skippenite (Bi2TeSe2) [R-3m] was studied in HSE06 + SOC, where its Seebeck coefficient S (undoped, DOS scattering, 300 K) equals -329 μV K⁻¹, its Seebeck coefficient S (undoped, DOS scattering, 600 K) equals -164 μV K⁻¹ and its Seebeck coefficient S (undoped, DOS scattering, 900 K) equals -110 μV K⁻¹.